formula & symmetry & case & theory & elastic Debye temperature [K] & expt. \\
\hline
tetragonal ordered Hf0.5Ti0.5N & P4/mmm, no. 123 & - & DFT-PBEsol & 648.4 & - \\
MgCdZnS3 & P3m1 & - & DFT-PBEsol & 282.1 & - \\
KNbO2 & P63/mmc & - & DFT (LDA) & 623.6 & - \\
tetragonal CsBi & P4/mmm, no. 123 & - & DFT-r2SCAN & 156.1 & - \\
cubic ordered Cs0.25Na0.75I & Pm-3m, no. 221 & - & DFT (LDA) & 133.8 & - \\
orthorhombic Cd2MgS3 & Imm2, no. 44 & - & DFT-PBEsol & 245.1 & - \\
In & I4/mmm & - & DFT-PBE & 79.91 & Debye temperature 108 K \\
tetragonal In2BAsSb2 & I-4m2, no. 119 & - & DFT-PBEsol & 234.7 & - \\
rhombohedral zinc silicon nitride & R3m, no. 160 & - & PBE+D3(BJ) & 660.1 & - \\
rock-salt magnesium selenide & - & - & PBEsol+D3(BJ) & 417.4 & - \\
CoNiSn2 & P4/mmm & - & DFT-PBEsol & 206.3 & - \\
trigonal BaSr2Sn3O9 & P-3m1, no. 164 & - & MACE-MPA-0 (machine-learned potential) & 485.0 & - \\
rhombohedral LuBSe3 & R-3c, no. 167 & - & DFT (LDA) & 241.0 & - \\
tetragonal Ru2CuAl & I-4m2, no. 119 & - & DFT-r2SCAN & 384.8 & - \\
orthorhombic Ba2PdO3 & Immm, no. 71 & - & DFT-PBEsol & 337.3 & - \\
orthorhombic ordered Si0.5Ge0.5 & Imm2, no. 44 & - & PET-OMAD-S (machine-learned potential) & 366.3 & - \\
AlB2N2P & P3m1 & -1% biaxial strain in the (0001) plane & DFT-PBEsol & 909.9 & - \\
rock-salt scandium monoselenide & - & - & DFT-PBEsol & 355.2 & - \\
rhombohedral ordered Ga0.5Al0.5As & R-3m, no. 166 & - & DFT-PBEsol & 244.8 & - \\
orthorhombic Al3PSb2 & Imm2, no. 44 & - & PET-OMAD-S (machine-learned potential) & 321.5 & - \\
hexagonal InCu2Sb & P-6m2, no. 187 & - & DFT-PBEsol & 281.1 & - \\
trigonal VWCN & P3m1, no. 156 & - & DFT-PBEsol & 755.9 & - \\
hexagonal AgAl & P-6m2, no. 187 & - & DFT-PBEsol & 302.6 & - \\
cubic ordered Cd0.75Hg0.25Se & P-43m, no. 215 & - & DFT-PBE & 167.1 & - \\